{"formula": "Mg8Au2Al", "sg": "Imm2", "xc": "r2SCAN meta-GGA", "elastic constant (C44) [GPa]": 46.3, "elastic constant (C55) [GPa]": 20.7, "elastic constant (C66) [GPa]": 56.6}
{"formula": "Mg2PoTe", "sg": "I-42d", "xc": "HSE06+D3", "calculated band gap [eV]": 2.7}
{"formula": "double perovskite Sr2CaMoO6", "xc": "r2SCAN meta-GGA", "formation energy [eV per atom]": -2.9}
{"formula": "Cs2LiNF6", "sg": "Fm-3m", "case": "at 6 GPa", "xc": "DFT-LDA", "calculated band gap [eV]": 2.8}
{"formula": "KSrMnCl6", "sg": "C2/c, no. 15", "xc": "r2SCAN+U+rVV10", "site moments (Mn) [μB]": 3.79}
{"formula": "Sc2AlSn2", "sg": "Immm", "xc": "r2SCAN meta-GGA", "colour CIELAB (L*)": 76, "colour CIELAB (a*)": 2, "colour CIELAB (b*)": 3, "colour CIELAB (C*)": 3}
{"formula": "LaNiSn3", "sg": "Cmmm, no. 65", "xc": "r2SCAN+rVV10", "net magnetic moment [μB per atom]": 0.0}
{"formula": "La2Pt3Al4Si", "sg": "P-4m2", "xc": "r2SCAN meta-GGA", "field gradient Vzz (La) [×10²¹ V/m²]": 7.05, "field gradient's asymmetry (La)": 0.90, "quadrupole coupling size (La) [MHz]": 35.1, "highest NQR line (La) [MHz]": 6.87, "field gradient Vzz (Si) [×10²¹ V/m²]": -5.32, "field gradient's asymmetry (Si)": 0.00}
{"formula": "Cs2CeCo2O6", "sg": "R-3m, no. 166", "xc": "r2SCAN+U shifted to the HSE06 gap", "refractive index at 589 nm (across c)": 2.18, "refractive index at 589 nm (along c)": 1.85}
{"formula": "SrTeO4", "sg": "P2/c, no. 13", "xc": "HSE06 hybrid DFT", "calculated band gap [eV]": 3.7}
{"formula": "U3Si2", "sg": "P4/mbm, no. 127", "xc": "r2SCAN meta-GGA", "resistivity times mean free path along worst axis [×10⁻¹⁶ Ω m²]": 35.9}
{"formula": "CaCoRuP2", "sg": "I-4m2, no. 119", "xc": "r2SCAN meta-GGA", "interband ε2 (0.5 eV)": 14, "interband ε2 (0.75 eV)": 21, "interband ε2 (1 eV)": 23, "interband ε2 (1.25 eV)": 21, "interband ε2 (1.5 eV)": 18, "interband ε2 (2 eV)": 14}
{"formula": "BaPdSeO6", "sg": "P312, no. 149", "xc": "r2SCAN meta-GGA", "volume [Å³ per atom]": 14}
{"formula": "Mo3Ag2Si5", "sg": "P4mm, no. 99", "xc": "r2SCAN meta-GGA", "volume [Å³ per atom]": 14}
{"formula": "hafnon (HfSiO4)", "case": "oxygen self-interstitial", "xc": "r2SCAN with HSE06 band edges", "remark": "further charges may be stable", "zero phonon line (electron capture at charge -1) [eV]": 4.10, "relaxation energy (electron capture at charge -1) [eV]": 2.37, "mean phonon energy (electron capture at charge -1) [meV]": 70, "classical barrier to nonradiative capture (electron capture at charge -1) [eV]": 0.32, "emission peak if radiative (electron capture at charge -1) [eV]": 1.73, "emission width at 300 K (electron capture at charge -1) [eV]": 1.03}
{"formula": "ordered CsTe0.75Se0.25", "sg": "Pbam, no. 55", "xc": "r2SCAN+rVV10", "volume [Å³ per atom]": 42}